* 53SnO2·47ZnO glass: r2SCAN+rVV10 (remark: a learned potential made the glass) density 6.201 g/cm³, Young's modulus 109.543 GPa, mean coordination of the cations 5.160, mean bond length 2.037 Å, formation energy -1.686 eV/atom
* Sb39Se61 glass: r2SCAN+rVV10 (remark: a learned potential made the glass) density 5.224 g/cm³, Young's modulus 18.993 GPa, mean bond length 2.648 Å, formation energy -0.184 eV/atom
* B15Cu16NSe31Si (space group #1): r2SCANh density 5.69 g/cm³, energy above competing phases 52 meV/atom
* PdBe2 (space group R-3m): DFT (PBEsol) density 7.01 g/cm³, energy above competing phases 45 meV/atom, states at Fermi level 0.32 per eV per atom